First-principles data

Within r²SCAN, NiPt12Ga3 (P4/mmm) is found to have an energy above hull of 36 meV/atom, a cohesive energy of 5.43 eV/atom, a states at Fermi level of 0.91 per eV per atom, an unenhanced Sommerfeld coefficient of 34.2 mJ/(mol K²), a density of 18.3 g/cm³ and a formation energy with spin-orbit coupling of -0.327 eV/atom.

Within r²SCAN, YPt4ZnAl2 (R-3m) is found to have an energy above hull of 67 meV/atom, a cohesive energy of 5.47 eV/atom, a states at Fermi level of 0.31 per eV per atom, an unenhanced Sommerfeld coefficient of 5.76 mJ/(mol K²), a density of 12.25 g/cm³ and a formation energy with spin-orbit coupling of -1.002 eV/atom.

Within r²SCAN, La4Ni3Ru (Pmm2) is found to have an energy above hull of 41 meV/atom, a cohesive energy of 4.75 eV/atom, a states at Fermi level of 0.72 per eV per atom, an unenhanced Sommerfeld coefficient of 13.52 mJ/(mol K²) and a density of 7.57 g/cm³.

FeRh2Ir (No. 119) was studied in r²SCAN, where its energy above hull equals 35 meV/atom, its cohesive energy equals 5.77 eV/atom, its states at Fermi level equals 0.71 per eV per atom, its unenhanced Sommerfeld coefficient equals 6.72 mJ/(mol K²), its density equals 13.92 g/cm³ and its formation energy with spin-orbit coupling equals -0.102 eV/atom.

Within r²SCAN, Sc2HfPt9 (No. 123) is found to have an energy above hull of 0.0 meV/atom, a cohesive energy of 6.60 eV/atom, a states at Fermi level of 0.55 per eV per atom, an unenhanced Sommerfeld coefficient of 15.5 mJ/(mol K²), a density of 17.67 g/cm³ and a formation energy with spin-orbit coupling of -1.110 eV/atom.

TiRhPdPt (No. 47) was studied in r²SCAN, where its energy above hull equals 31 meV/atom, its cohesive energy equals 5.74 eV/atom, its states at Fermi level equals 0.80 per eV per atom, its unenhanced Sommerfeld coefficient equals 7.52 mJ/(mol K²), its density equals 12.92 g/cm³ and its formation energy with spin-orbit coupling equals -0.760 eV/atom.

Sr2Cu3Au (No. 69) was studied in r²SCAN, where its energy above hull equals 55 meV/atom, its cohesive energy equals 3.38 eV/atom, its states at Fermi level equals 0.33 per eV per atom, its unenhanced Sommerfeld coefficient equals 4.74 mJ/(mol K²), its density equals 6.80 g/cm³ and its formation energy with spin-orbit coupling equals -0.262 eV/atom.

Cs4NaCr3Br12 (No. 229) was studied in r2SCAN+U+rVV10, where its energy above hull equals 5 meV/atom, its states at Fermi level equals 0.08 per eV per atom, its unenhanced Sommerfeld coefficient equals 3.6 mJ/(mol K²) and its density equals 4.54 g/cm³.

Within r²SCAN, Zr6PtSe2 (No. 189) is found to have an energy above hull of 50 meV/atom, a cohesive energy of 5.92 eV/atom, a states at Fermi level of 0.41 per eV per atom, an unenhanced Sommerfeld coefficient of 8.64 mJ/(mol K²), a density of 8.23 g/cm³ and a formation energy with spin-orbit coupling of -0.932 eV/atom.

CaY6Se8 (No. 225) was studied in r2SCAN+rVV10, where its energy above hull equals 14 meV/atom, its cohesive energy equals 5.48 eV/atom, its states at Fermi level equals 0.24 per eV per atom, its unenhanced Sommerfeld coefficient equals 8.5 mJ/(mol K²) and its density equals 5.32 g/cm³.

FeAlGe (I4mm) was studied in r²SCAN, where its energy above hull equals 122 meV/atom, its cohesive energy equals 4.09 eV/atom, its states at Fermi level equals 0.23 per eV per atom, its unenhanced Sommerfeld coefficient equals 1.62 mJ/(mol K²) and its density equals 6.57 g/cm³.

Within r²SCAN, Hf2Fe2Zn (No. 71) is found to have an energy above hull of 184 meV/atom, a cohesive energy of 4.77 eV/atom, a states at Fermi level of 0.80 per eV per atom, an unenhanced Sommerfeld coefficient of 9.45 mJ/(mol K²), a density of 11.08 g/cm³ and a formation energy with spin-orbit coupling of -0.073 eV/atom.

Within r²SCAN, ZrGe (No. 225) is found to have an energy above hull of 20 meV/atom, a cohesive energy of 5.64 eV/atom, a states at Fermi level of 0.20 per eV per atom, an unenhanced Sommerfeld coefficient of 0.94 mJ/(mol K²) and a density of 6.65 g/cm³.

Within r²SCAN, Ni2ZrSi (No. 194) is found to have an energy above hull of 44 meV/atom, a cohesive energy of 5.68 eV/atom, a states at Fermi level of 0.63 per eV per atom, an unenhanced Sommerfeld coefficient of 5.96 mJ/(mol K²) and a density of 7.16 g/cm³.

Nb13In2 (No. 2) was studied in r²SCAN, where its energy above hull equals 21 meV/atom, its cohesive energy equals 5.92 eV/atom, its states at Fermi level equals 0.94 per eV per atom, its unenhanced Sommerfeld coefficient equals 33.1 mJ/(mol K²) and its density equals 8.63 g/cm³.

LaNiIn3 (I4mm) was studied in r²SCAN, where its energy above hull equals 5 meV/atom, its cohesive energy equals 3.66 eV/atom, its states at Fermi level equals 0.49 per eV per atom, its unenhanced Sommerfeld coefficient equals 5.75 mJ/(mol K²) and its density equals 7.63 g/cm³.